First-principles data

Compound; Symmetry; Case; Functional; Remark; Result
CrFe2; P-3m1; -; DFT (r2SCAN); -; "shear modulus 98.9 GPa; Young's modulus 253 GPa; Poisson ratio 0.28; density 7.91 g/cm³; hydrostatic bulk modulus 191 GPa; universal anisotropy index 0.37"
FeLi₂TeO₆; No. 1; -; r2SCAN+U shifted to the HSE06 gap; -; "calculated onset above band gap 0.10 eV; onset of direct absorption at 10 per μm 1.80 eV; direct absorption at 589 nm 32 per μm; efficiency of an ideal solar cell 0.5 μm thick by direct absorption 28.3 %"
La3In2Ga; P-3m1; -; DFT (r2SCAN); -; "wavelength (dip in reflectance) 650 nm; reflectance (dip in reflectance) 58 %"
C20H14BN; P21; -; hybrid DFT (HSE06); -; "calculated least direct gap 2.93 eV; calculated band gap with spin-orbit coupling 2.85 eV"
TaSc₂C₃; No. 12; -; DFT (r2SCAN); -; "permittivity at 633 nm (ε1) -1.4; permittivity at 633 nm (ε2) 12"
NaCrSeS; R3m; -; r2SCAN shifted to the HSE06 gap; -; "calculated onset above band gap 0.56 eV; onset of direct absorption at 10 per μm 2.56 eV; direct absorption at 589 nm 0.00 per μm; efficiency of an ideal solar cell 0.5 μm thick by direct absorption 10.4 %"
Ag₃Te₆BrCl₂; No. 1; at 3 GPa; DFT (r2SCAN); doubtful: the average over energy may be far from the value at the Fermi level itself, and can even change the other way; density of states within about 0.4 eV of the Fermi level 0.212 states/eV per atom
Tl₂TiI₆O₁₈; No. 148; -; DFT (r2SCAN); -; "bulk over shear modulus 1.43; longitudinal sound speed 3.16 km/s; transverse sound speed 1.90 km/s; mean sound speed 2.10 km/s; Debye temperature 248 K; minimum lattice thermal conductivity 0.61 W/(m K)"
AuAgF₆; No. 148; -; HSE06 with spin–orbit coupling; -; undoped Seebeck coefficient (900 K) 189 μV/K
rock-salt LiH; -; Schottky pair; DFT (r2SCAN); -; formation energy (far apart and fully charged) 1.90 eV
HoTmO2(CN2); P3m1; -; DFT (r2SCAN); -; "hole mass (in the ab plane) 2.6 m_e; hole mass (along c) 3.7 m_e"
Sr₂Sn(Se₄)(OH)₆·6H₂O; No. 2; conduction-band electrons; HSE06 with spin–orbit coupling; -; "Seebeck coefficient at 600 K (doping 1e+18 per cm³) -578 μV/K; Seebeck coefficient at 600 K (doping 1e+19 per cm³) -379 μV/K; Seebeck coefficient at 600 K (doping 1e+20 per cm³) -185 μV/K; Seebeck coefficient at 600 K (doping 1e+21 per cm³) -33 μV/K"